First-principles data

In2Al2AsBi3 (space group #156) by PBEsol => cell volume 259.0 Å³, number of formula units Z 1
cubic CsGeCl3 (space group Pm-3m) by AM05 => cell volume 147.5 Å³, number of formula units Z 1
Ru2CuAl3 (space group #164) by r2SCAN => cell volume 78.30 Å³, number of formula units Z 1, volume per atom 13.05 Å³
PdZrF8 (space group P21) by r2SCAN+rVV10 => cell volume 295.2 Å³, number of formula units Z 2, volume per atom 14.76 Å³
HfPt2Ga (space group #194) by SCAN+rVV10 => cell volume 130.8 Å³, number of atoms in the cell 8
bcc metallic lithium by HSE06 => cell volume (2 atoms) 41.47 Å³
MoRu (space group #187) by PBE => cell volume (2 atoms) 29.52 Å³, volume per atom 14.76 Å³
Sr2MgAs2 (space group #36) by HSEsol => cell volume 561.4 Å³, number of atoms in the cell 20
Mn8CuAl3B8 (space group P2/m) by r2SCAN => cell volume (Z = 1) 193.2 Å³, volume per atom 9.660 Å³
In3NSb2 (space group #156) by PET-MAD-S 1.6 (machine-learned potential) => cell volume (6 atoms) 166.7 Å³
silicon carbide (SiC) (space group #65) by HSE06+D3(BJ) => cell volume (Z = 4) 112.8 Å³
NbZrCGe (space group #187) by MACE-MPA-0 (machine-learned potential) => cell volume 123.3 Å³, number of formula units Z 2